Calculated properties

PBEsol predicts that NbRu3 (I4/mmm, tetragonal) has a mean atomic volume of 14 Å^3/atom.
PBEsol predicts that CHfNV (P4/nmm, tetragonal) has a mean atomic volume of 10 Å^3/atom.